At the DFT (PBEsol) level, hexagonal GeTe (No. 194) shows a unit cell volume of 105.0 Å³ and a number of formula units Z of 2.
According to r²SCAN+rVV10, Tl3ScSb2Se6 (C2/m) has a unit cell volume of 658.1 Å³, a number of atoms in the cell of 24 and a volume per atom of 27.42 Å³.
According to MACE-MPA-0 (machine-learned potential), Hf2ZrTiO8 (C2/m) has a unit-cell volume of 296.4 Å³ and a number of formula units Z of 2.
According to EAM (force field), TiWCoAl5 (P4/mmm) has a volume of the conventional unit cell (8 atoms) of 128.7 Å³ and a volume per atom of 16.09 Å³.
According to PET-OMAD-S (machine-learned potential), orthorhombic Au7Cu2In2 (No. 71) has a unit cell volume of 381.2 Å³, a number of atoms in the cell of 22 and a volume per atom of 17.33 Å³.
At the hybrid DFT (HSE06) level, monoclinic ScHfIr2 (No. 12) shows a unit cell volume of 135.6 Å³ and a number of formula units Z of 2.
According to DFT (r2SCAN), monoclinic Ba2Pt2Ge (No. 15) has a conventional cell volume (Z = 4) of 515.0 Å³.
According to vdW-DF2, YGG (Y3Ga5O12) has a unit cell volume (Z = 8) of 2006 Å³.